First-principles data

When scandium monotelluride (ScTe) [P4/nmm, #129] is calculated with hybrid DFT (HSE06) (remark: doubtful: it includes the strain energy of another functional's geometry), the E − E(NiAs-type) is 50.83 meV/atom.